First-principles data

melilite Sr2CoSi2O7 by r2SCAN+U → hole effective mass in the ab plane 14 m0
HgNp2Br6 [P-31m] by r2SCAN+rVV10 → hole effective mass in the ab plane 15 m0, hole effective mass along c 9.8 m0
monoclinic Cs2Mg(SCN)4·2H2O [C2/c, monoclinic] by r2SCAN+rVV10 → effective hole mass parallel to b 15 m0, hole effective mass mh* at 4° from [100] 15 m0
monoclinic LiHgNpO5 [C2/c, monoclinic] by r²SCAN → effective hole mass parallel to b 1.7 m0, hole mass mh at 19 degrees from [101] 4.3 m0, hole mass mh at 8 degrees from [10−1] 7.1 m0
CsYNiCl6 [P312] by r2SCAN+U+rVV10 → hole effective mass in the ab plane 7.8 m0, hole effective mass along c 10 m0
monoclinic monocalcium aluminate [P21/m, monoclinic] by r²SCAN → m*h,a 0.57 m0, effective hole mass parallel to b 1.7 m0
trigonal SrDyIO6 [P-31c, trigonal] by r²SCAN → hole effective mass in the ab plane 5.0 m0, hole effective mass along c 10 m0
monoclinic NaTl3Ce2Se6 [C2/m, monoclinic] by r2SCAN+rVV10 → mh* (8° from c*) 0.50 m0, effective hole mass parallel to b 1.2 m0, hole effective mass mh* at 8° from [100] 1.3 m0
monoclinic Ga2VMoO6 [C2/c, monoclinic] by r2SCAN+U → effective hole mass parallel to b 13 m0, m* of holes at 15° from the normal to (100) 17 m0, mh at 15° to [001] 32 m0
monoclinic C10H14O2 [Cc, monoclinic] by r2SCAN+rVV10 → m* of holes at 3° from the normal to (100) 3.5 m0, effective hole mass parallel to b 7.3 m0, mh at 3° to [001] 24 m0
orthorhombic K3PaSe4 [Cmmm, orthorhombic] by r2SCAN+rVV10 → hole effective mass along c 1.2 m0, m*h,a 1.4 m0, effective hole mass parallel to b 1.8 m0
gamma-Hf(H2PO4)(PO4)·2H2O by r2SCAN+rVV10 → effective hole mass parallel to b 2.5 m0, m*h,a 19 m0